Formula; Space group; Theory; Entropy at 298.15 K [J/(mol K)]
rhombohedral Ca2AsI; No. 166; PET-OMAD-S (machine-learned potential); 161.64
tetragonal MgNiP; No. 129; DFT (r2SCAN); 79.38
hexagonal CaAgP; No. 194; PET-OMAD-S (machine-learned potential); 105.45
LuSc3N4; P4/mmm; DFT-PBEsol; 138.48